crystal; space group; method; remark; result
LiKCsSb; #160; HSE06; doubtful: two programs disagree under PBEsol; "unit cell volume (hexagonal axes) 513.2 Å³; number of formula units Z 3"
CaGaAl2As; P3m1; PW91; -; cell volume (5 atoms) 111.3 Å³
AlNaP2S6; #43; r²SCAN+rVV10; -; "unit cell volume 1820 Å³; number of atoms in the cell 80"
Fe4Sb2O9; #55; r²SCAN+U; -; "unit cell volume (Z = 2) 403.2 Å³; volume per atom 13.44 Å³"
TaHfC2; #166; PBEsol; -; "conventional cell volume (hexagonal axes, 12 atoms) 138.3 Å³; volume per atom 11.52 Å³"
Pt2LuSi; #62; r²SCAN; -; "unit cell volume 269.3 Å³; number of formula units Z 4"
CaO; -; r²SCAN+rVV10; -; "unit cell volume 109.2 Å³; number of formula units Z 4"
Ti2N2O; #36; MACE-MPA-0+D3(BJ) (machine-learned potential); -; "unit cell volume 319.8 Å³; number of formula units Z 4"
Bi2Ba4S; #139; PBEsol; -; "unit-cell volume 608.4 Å³; number of formula units Z 2"
Cr(OH)3; P1; r²SCAN+rVV10; -; "cell volume 109.1 Å³; number of atoms in the cell 14"
LuAcBe2Si2; P63/mmc; r²SCAN; -; "volume of the conventional unit cell (Z = 2) 229.3 Å³; volume per atom 19.11 Å³"
D019 AlTi3; -; PBEsol; -; volume of the unit cell (Z = 2) 129.1 Å³